Calculated properties

DFT (r2SCAN) predicts that BiFeIO6 (#163) has a nearest neighbours (I–O) of 1.97 Å, a nearest neighbours (Fe–O) of 2.03 Å and a nearest neighbours (Bi–O) of 2.39 Å.
r2SCAN+rVV10 gives BeGeP2 (#122) a volume of 17.4 Å³/atom.